First-principles data

ZrAu5 in C2/m was studied in r2SCAN, where its electric field gradient Vzz at Zr equals 3.90 ×10²¹ V/m², its asymmetry parameter η of the Zr EFG tensor equals 0.57, its abs(CQ) for Zr equals 16.6 MHz and its highest Zr NQR frequency equals 4.72 MHz.

Within BEEF-vdW, Kr in Fm-3m, no. 225 (pressurized to 4 GPa) is found to have a median optical excitation energy of 12.83 eV.

AlGa2P2Sb in Imm2, no. 44 was studied in BEEF-vdW, where its volume equals 23.8 Å³ per atom.

Within r2SCAN+rVV10, C22H16N6O10Zn in P-1 is found to have a volume of 9.8 Å³ per atom.